DFT results

Task: estimate the r2SCAN meta-GGA result for intermetallic NbWMn₂ in P4/mmm (P4/mmm order with 33% unlike pairs).
Answer: calculated bandgap energy 0.0 eV

Q: What does r2SCAN meta-GGA give for PdSO₄ in P4₂/m?
A: The vibrational contribution to the free energy at 50 K is 93 meV per atom, the vibrational contribution to the free energy at 100 K is 92 meV per atom, the vibrational contribution to the free energy at 200 K is 83 meV per atom, the vibrational contribution to the free energy at 298 K is 69 meV per atom, the vibrational contribution to the free energy at 600 K is -6 meV per atom and the vibrational contribution to the free energy at 1000 K is -156 meV per atom.

Q: What does r2SCAN meta-GGA give for La₆TaO₁₂ (lanthanum tantalum oxide) in R3̄?
A: The ρ_calc is 6.56 g/cm^3, the ΔE vs. competing phases is 50 meV per atom, the energy of cohesion is 6.98 eV per atom and the electronic DOS g(EF) is 0.52 per eV per atom.

Q: What does r2SCAN meta-GGA give for the SrMnSbF (101) surface in P4/nmm (terminated by Sr over MnF)?
A: The calculated Eg,surf is 0.76 eV.

Task: estimate the r2SCAN+rVV10 result for Hf2ZrO in Cc.
Answer: incompressibility 155 GPa

Q: What does r2SCAN meta-GGA give for Sr2Zn3As2O2 in I4/mmm?
A: The electron density-of-states effective mass is 0.35 m₀, the effective density of states in the conduction band at 300 K is 5.2e+18 cm⁻³, the energy difference between the first and second conduction bands is 0.29 eV, the hole eff. mass is 0.47 m₀, the hole DOS effective mass is 2.3 m₀ and the effective density of states in the valence band at 300 K is 8.5e+19 cm⁻³.

Q: What does r2SCAN+rVV10 give for In(101) on KMgF3(110) (cubic perovskite structure) (remark: this method failed a lab check: a work of adhesion's change between two substrates)?
A: The ideal work of separation (W_sep) is 0.34 J m⁻², the metal–substrate work of adhesion Wa (not exceeding 2σ_metal) is 0.34 J m⁻² and the wetting angle is 110 °.

Task: estimate the r2SCAN meta-GGA result for the SrIrTeO₆ (101̄0) surface in P312 (terminated by Te over 2 O, from the bulk band edges).
Answer: conduction band minimum below the vacuum level 4.7 eV

Q: What does SevenNet-0 (machine-learned potential) give for ordered Ni₃Sn₀.₂₅Si₀.₇₅ in P4/mmm?
A: The atomic volume is 11 Å³/atom.

Task: estimate the MACE-MPA-0 (machine-learned potential) result for Mo2RuAl in Immm (remark: without LO-TO splitting).
Answer: highest Γ-point phonon frequency 284 cm-1

Task: estimate the r2SCAN meta-GGA result for Mg2Au2Sb in P4/mbm.
Answer: average QTAIM charge of Mg 1.62 e, average QTAIM charge of Au -1.50 e and average QTAIM charge of Sb -0.25 e

Task: estimate the r2SCAN meta-GGA result for BaTiGe₂O₇ in C2.
Answer: ratio of bulk to shear moduli (K/G) 1.94, longitudinal wave velocity 5.95 km/s, shear-wave speed cs 3.29 km/s, vm 3.67 km/s, θD 460 K and minimum lattice thermal conductivity 1.2 W m-1 K-1